DFT results

When hafnium oxide with a largely disordered Pt3Lu overlayer, interfacial oxygen 4.5 nm⁻² is calculated with r²SCAN (remark: a learned potential made the glass), the metal work function after separation from the dielectric is 4.159 eV. We ran r²SCAN on hafnium oxide with a Hf3Sc overlayer (remark: a learned potential made the glass) and found that its metal work function after separation from the dielectric is 3.272 eV and its unrelaxed work of separation is 3.739 J/m2. When largely disordered LuW on amorphous Al2O3 with 7 O/nm² between them is calculated with r²SCAN (remark: a learned potential made the glass), the metal work function after separation from the dielectric is 3.385 eV. We ran r²SCAN on zirconia with a crystalline IrNb overlayer, interfacial oxygen 2 nm⁻² (remark: a learned potential made the glass) and found that its metal work function after separation from the dielectric is 4.503 eV and its unrelaxed work of separation is 3.787 J/m2. When hafnium oxide with a crystalline V3MoN4 overlayer, interfacial oxygen 4.5 nm⁻² is calculated with r²SCAN (remark: a learned potential made the glass), the metal work function after separation from the dielectric is 5.927 eV. When zirconia with a WSi3 overlayer is calculated with r²SCAN (remark: a learned potential made the glass), the metal work function after separation from the dielectric is 4.690 eV and the unrelaxed work of separation is 1.877 J/m2. When crystalline Au3Ta on amorphous HfO2 with 2 O/nm² between them is calculated with r²SCAN (remark: a learned potential made the glass), the metal work function after separation from the dielectric is 5.327 eV and the unrelaxed work of separation is 2.533 J/m2. We ran r²SCAN on crystalline Ni3Pt on amorphous Al2O3 (remark: a learned potential made the glass) and found that its metal work function after separation from the dielectric is 4.925 eV and its unrelaxed work of separation is 1.290 J/m2. We ran r²SCAN on hafnium oxide with an AgNb overlayer (remark: a learned potential made the glass) and found that its metal work function after separation from the dielectric is 3.92 eV and its unrelaxed work of separation is 0.858 J/m2. When crystalline Ti3NbN4 on amorphous Al2O3 is calculated with r²SCAN (remark: a learned potential made the glass), the metal work function after separation from the dielectric is 2.865 eV and the unrelaxed work of separation is 1.414 J/m2. We ran r²SCAN on InMn on amorphous Al2O3 (remark: a learned potential made the glass) and found that its metal work function after separation from the dielectric is 4.232 eV and its unrelaxed work of separation is 0.425 J/m2. We ran r²SCAN on crystalline HfZr on amorphous Al2O3 with 2 O/nm² between them (remark: a learned potential made the glass) and found that its metal work function after separation from the dielectric is 3.899 eV and its unrelaxed work of separation is 3.486 J/m2. When alumina with a crystalline Hf3WC4 overlayer, interfacial oxygen 4.5 nm⁻² is calculated with r²SCAN (remark: a learned potential made the glass), the metal work function after separation from the dielectric is 4.778 eV. We ran r²SCAN on largely disordered La3Mo on amorphous Al2O3 (remark: a learned potential made the glass) and found that its metal work function after separation from the dielectric is 2.674 eV and its unrelaxed work of separation is 4.156 J/m2. When zirconia with a crystalline MoTa overlayer is calculated with r²SCAN (remark: a learned potential made the glass), the metal work function after separation from the dielectric is 4.637 eV and the unrelaxed work of separation is 3.203 J/m2. We ran r²SCAN on crystalline CrNb on amorphous HfO2 with 7 O/nm² between them (remark: a learned potential made the glass) and found that its metal work function after separation from the dielectric is 4.984 eV and its unrelaxed work of separation is 3.132 J/m2. We ran r²SCAN on alumina with a crystalline Rh3Ni overlayer, interfacial oxygen 7 nm⁻² (remark: a learned potential made the glass) and found that its metal work function after separation from the dielectric is 6.107 eV and its unrelaxed work of separation is 1.434 J/m2. We ran r²SCAN on hafnium oxide with a crystalline Ti3AlN4 overlayer, interfacial oxygen 2 nm⁻² (remark: a learned potential made the glass) and found that its metal work function after separation from the dielectric is 4.614 eV and its unrelaxed work of separation is 3.327 J/m2. We ran r²SCAN on alumina with a largely disordered Hf3Ba overlayer (remark: a learned potential made the glass) and found that its metal work function after separation from the dielectric is 2.500 eV and its unrelaxed work of separation is 3.843 J/m2. When crystalline Hf3WN4 on amorphous ZrO2 with 2 O/nm² between them is calculated with r²SCAN (remark: a learned potential made the glass), the metal work function after separation from the dielectric is 4.920 eV and the unrelaxed work of separation is 4.919 J/m2.